DFT results

triclinic ordered SrHf0.75Zr0.25O3 in P-1 / r2SCAN / bulk-to-shear modulus ratio: 1.74 / v_l: 6.42 km s⁻¹ / transverse elastic wave velocity v_t: 3.66 km s⁻¹ / mean acoustic wave velocity: 4.07 km s⁻¹ / Debye temperature θ_D: 506 K / minimum lattice thermal conductivity κ_min: 1.3 W/mK
La8Co2C in C2/m / r2SCAN (remark: metallic, and in good metals electrons carry most of the heat) / bulk-to-shear modulus ratio: 2.14 / v_l: 2.35 km s⁻¹ / transverse elastic wave velocity v_t: 1.26 km s⁻¹ / mean acoustic wave velocity: 1.41 km s⁻¹ / Debye temperature θ_D: 135 K / minimum lattice thermal conductivity κ_min: 0.28 W/mK
rhombohedral CoFe8Y3 in R-3m / r2SCAN (remark: metallic, and in good metals electrons carry most of the heat) / bulk-to-shear modulus ratio: 2.04 / v_l: 5.25 km s⁻¹ / transverse elastic wave velocity v_t: 2.86 km s⁻¹ / mean acoustic wave velocity: 3.19 km s⁻¹ / Debye temperature θ_D: 380 K / minimum lattice thermal conductivity κ_min: 0.98 W/mK
rhombohedral PuTlTe2 in R-3m / r2SCAN+rVV10 / bulk-to-shear modulus ratio: 2.05 / v_l: 2.59 km s⁻¹ / transverse elastic wave velocity v_t: 1.41 km s⁻¹ / mean acoustic wave velocity: 1.57 km s⁻¹ / Debye temperature θ_D: 142 K / minimum lattice thermal conductivity κ_min: 0.28 W/mK
Cs3Ba4(CO3)3F5 in P63mc / r2SCAN / bulk-to-shear modulus ratio: 2.10 / v_l: 3.87 km s⁻¹ / transverse elastic wave velocity v_t: 2.09 km s⁻¹ / mean acoustic wave velocity: 2.33 km s⁻¹ / Debye temperature θ_D: 264 K / minimum lattice thermal conductivity κ_min: 0.65 W/mK
orthorhombic Pt5Rh2Co in Fmmm / r2SCAN (remark: metallic, and in good metals electrons carry most of the heat) / bulk-to-shear modulus ratio: 2.37 / v_l: 4.61 km s⁻¹ / transverse elastic wave velocity v_t: 2.40 km s⁻¹ / mean acoustic wave velocity: 2.68 km s⁻¹ / Debye temperature θ_D: 327 K / minimum lattice thermal conductivity κ_min: 0.88 W/mK
antifluorite Sr2Si / r2SCAN / bulk-to-shear modulus ratio: 1.56 / v_l: 4.34 km s⁻¹ / transverse elastic wave velocity v_t: 2.55 km s⁻¹ / mean acoustic wave velocity: 2.83 km s⁻¹ / Debye temperature θ_D: 253 K / minimum lattice thermal conductivity κ_min: 0.47 W/mK
r-BN in R3m / r2SCAN+rVV10 / bulk-to-shear modulus ratio: 1.43 / v_l: 11.0 km s⁻¹ / transverse elastic wave velocity v_t: 6.61 km s⁻¹ / mean acoustic wave velocity: 7.31 km s⁻¹ / Debye temperature θ_D: 1053 K / minimum lattice thermal conductivity κ_min: 3.2 W/mK; vs measured: BN (cubic, zinc blende, F-43m): Debye temperature 1730 K; BN (zinc blende, F-43m): longitudinal speed of sound 16000 m/s, or 16 km/s (orientational average, inelastic X-ray scattering); BN (zincblende, F-43m): transverse speed of sound 10780 m/s (orientational average, from measured elastic moduli)
tetragonal TiMgAg2Se4 in I-4 / r2SCAN+rVV10 / bulk-to-shear modulus ratio: 5.73 / v_l: 3.71 km s⁻¹ / transverse elastic wave velocity v_t: 1.39 km s⁻¹ / mean acoustic wave velocity: 1.58 km s⁻¹ / Debye temperature θ_D: 160 K / minimum lattice thermal conductivity κ_min: 0.42 W/mK
monoclinic CuP3O9 in Cc / r2SCAN / bulk-to-shear modulus ratio: 1.35 / v_l: 6.53 km s⁻¹ / transverse elastic wave velocity v_t: 3.98 km s⁻¹ / mean acoustic wave velocity: 4.40 km s⁻¹ / Debye temperature θ_D: 576 K / minimum lattice thermal conductivity κ_min: 1.6 W/mK
Ba3Pd3Ga in C2/m / r2SCAN (remark: metallic, and in good metals electrons carry most of the heat) / bulk-to-shear modulus ratio: 2.38 / v_l: 2.71 km s⁻¹ / transverse elastic wave velocity v_t: 1.41 km s⁻¹ / mean acoustic wave velocity: 1.58 km s⁻¹ / Debye temperature θ_D: 152 K / minimum lattice thermal conductivity κ_min: 0.32 W/mK
trigonal Mn5Se8 in P-3m1 / r2SCAN (remark: metallic, and in good metals electrons carry most of the heat) / bulk-to-shear modulus ratio: 1.60 / v_l: 3.62 km s⁻¹ / transverse elastic wave velocity v_t: 2.11 km s⁻¹ / mean acoustic wave velocity: 2.34 km s⁻¹ / Debye temperature θ_D: 250 K / minimum lattice thermal conductivity κ_min: 0.56 W/mK
Bi2AuF12 in P-1 / r2SCAN+rVV10 / bulk-to-shear modulus ratio: 2.24 / v_l: 2.26 km s⁻¹ / transverse elastic wave velocity v_t: 1.20 km s⁻¹ / mean acoustic wave velocity: 1.34 km s⁻¹ / Debye temperature θ_D: 163 K / minimum lattice thermal conductivity κ_min: 0.44 W/mK
monoclinic SrSbO2F in P21/m / r2SCAN / bulk-to-shear modulus ratio: 2.10 / v_l: 3.61 km s⁻¹ / transverse elastic wave velocity v_t: 1.95 km s⁻¹ / mean acoustic wave velocity: 2.18 km s⁻¹ / Debye temperature θ_D: 243 K / minimum lattice thermal conductivity κ_min: 0.59 W/mK
trigonal ordered Ge0.5Si0.5 in P-3m1 / r2SCAN / bulk-to-shear modulus ratio: 1.35 / v_l: 6.54 km s⁻¹ / transverse elastic wave velocity v_t: 3.99 km s⁻¹ / mean acoustic wave velocity: 4.41 km s⁻¹ / Debye temperature θ_D: 473 K / minimum lattice thermal conductivity κ_min: 1.0 W/mK
InGa3Se4 in P63mc / r2SCAN+rVV10 / bulk-to-shear modulus ratio: 1.66 / v_l: 3.27 km s⁻¹ / transverse elastic wave velocity v_t: 1.89 km s⁻¹ / mean acoustic wave velocity: 2.10 km s⁻¹ / Debye temperature θ_D: 212 K / minimum lattice thermal conductivity κ_min: 0.45 W/mK